Calculated properties

Sc2TaNbO8 (P-1); hybrid DFT (HSE06); highest phonon frequency at q = 0 for the cell used in the calculation 864.2 cm⁻¹
Sc2IrAgAl4 (Amm2); SevenNet-0 (machine-learned potential); formation energy from the elements -0.63 eV/atom
CuRh3Al4 (Pmmm); hybrid DFT (HSE06); N(E) within ~0.2 eV of EF 0.318 states/eV per atom; Hill-averaged shear modulus GH 67.15 GPa; modulus of elasticity (Hill average) 180.1 GPa; νH 0.341; polycrystalline longitudinal sound velocity 6.056 km/s; transverse acoustic velocity vT in polycrystalline form 2.977 km/s
RhGeF6 (P-1); DFT (r2SCAN); energy above the hull (EAH) 26 meV per atom; E_coh 3.98 eV/atom; volumetric mass density 4.89 g/cc
LaMg4Co (Pmma), (101) surface, ending in Mg over La and, on the other side, ending in La over Mg; DFT (r2SCAN); average surface energy of the two slab faces 0.87 J/m2; average isotropic surface stress (positive = tensile) 0.3 N/m
Nb2Rh9Cu (P4/mmm); DFT (r2SCAN); interband contribution to ε2 at 3 eV 29; interband contribution to ε2 at 5 eV 7.3
Pb3SnS4 (R-3m); DFT (r2SCAN); lowest optical phonon frequency at Γ (imaginary shown as negative) -39.63 cm⁻¹
Ca2SiO4 (Fd-3m); DFT (r2SCAN); formation energy from the elements -3.10 eV/atom; vs lab value: Ca2SiO4 (phase not stated): formation enthalpy -2307.5 kJ/mol (single crystal, 298 K)
Ti4Co5Al (P4/mmm); DFT (r2SCAN); shear modulus of elasticity 95.9 GPa; E-modulus 241 GPa; Poisson ratio 0.25; volumetric mass density 6.57 g/cc; bulk modulus 164 GPa; elastic anisotropy (universal index) 0.03
BiSbF8 (P21/m), hole carriers; r²SCAN with spin–orbit coupling (remark: The holes are so heavy that they may hop rather than move in bands, which the calculation assumes); thermoelectric power (TEP) at 300 K with doping of 1e+18 per cubic centimetre 720 μV K⁻¹; thermoelectric power (TEP) at 300 K with doping of 1e+19 per cubic centimetre 521 μV K⁻¹; thermoelectric power (TEP) at 300 K with doping of 1e+20 per cubic centimetre 324 μV K⁻¹; thermoelectric power (TEP) at 300 K with doping of 1e+21 per cubic centimetre 137 μV K⁻¹
AsSeCl (P21/m); rVV10; lowest optical phonon frequency at Γ (imaginary shown as negative) 64.40 cm⁻¹
NaCmTiO4 (P4/nmm); DFT (r2SCAN); average Bader charge of Na 0.89 e; average QTAIM charge on Cm 2.10 e; average Bader charge of Ti 2.27 e; average Bader charge of O -1.32 e